Calculated properties

With MACE-MPA-0+D3(BJ) (machine-learned potential), we obtain for AlGaGeO5 in Cmc21 a polycrystalline shear wave velocity of 4.143 km s⁻¹ and a Debye temperature from elastic wave velocities of 630.6 K. Calculations on MnPd5 in P-62m with HISS (remark: not the ground state) yield a polycrystalline shear wave velocity of 2.030 km s⁻¹ and a Debye temperature from elastic wave velocities of 274.9 K. Calculations on Ag2CuPS4 in Ama2 with MACE-MPA-0 (machine-learned potential) yield a polycrystalline shear wave velocity of 1.864 km s⁻¹ and a Debye temperature from elastic wave velocities of 228.6 K. With PET-MAD-S 1.6 (machine-learned potential), we obtain for BaCaAg2AsP in C2/m a polycrystalline shear wave velocity of 2.398 km s⁻¹ and a Debye temperature from elastic wave velocities of 274.4 K. With DFT-PBEsol, we obtain for PtSiS in Pca21 a polycrystalline shear wave velocity of 3.177 km s⁻¹ and a Debye temperature from elastic wave velocities of 417.9 K. Calculations on Cu2InBTe3Se in P1 with PET-MAD-S 1.6 (machine-learned potential) yield a polycrystalline shear wave velocity of 2.164 km s⁻¹ and a Debye temperature from elastic wave velocities of 247.8 K. Calculations on NaInH4 in Cmcm with DFT-PBEsol yield a polycrystalline shear wave velocity of 1.558 km s⁻¹ and a Debye temperature from elastic wave velocities of 212.3 K. With SevenNet-0 (machine-learned potential), we obtain for MoCu3RuNi3 in Aem2 a polycrystalline shear wave velocity of 2.288 km s⁻¹ and a Debye temperature from elastic wave velocities of 333.3 K. With PET-OMAD-S+D3(BJ) (machine-learned potential), we obtain for AgCdGaTe3 in Cc a polycrystalline shear wave velocity of 1.594 km s⁻¹ and a Debye temperature from elastic wave velocities of 171.4 K. With PET-OMat-S (machine-learned potential), we obtain for LiAg2NbSe3S in Cm a polycrystalline shear wave velocity of 1.462 km s⁻¹ and a Debye temperature from elastic wave velocities of 156.6 K. Calculations on Au3Cu2Ag in C2/m with DFT-PBEsol yield a polycrystalline shear wave velocity of 1.540 km s⁻¹ and a Debye temperature from elastic wave velocities of 209.7 K. With DFT-PBEsol, we obtain for GaSeS in P1 a polycrystalline shear wave velocity of 1.998 km s⁻¹ and a Debye temperature from elastic wave velocities of 232.1 K. Calculations on Y3ZnHgIn in I4/mmm with PET-OMat-S (machine-learned potential) yield a polycrystalline shear wave velocity of 1.869 km s⁻¹ and a Debye temperature from elastic wave velocities of 212.3 K. Calculations on Cs2NaLiMn2Te4 in C222 with PET-OMat-S (machine-learned potential) (remark: not the ground state) yield a polycrystalline shear wave velocity of 1.456 km s⁻¹ and a Debye temperature from elastic wave velocities of 147.4 K. Calculations on AgPd2Zn in P4/mmm (started as P4/mmm) with DFT-r2SCAN yield a polycrystalline shear wave velocity of 2.079 km s⁻¹ and a Debye temperature from elastic wave velocities of 282.5 K.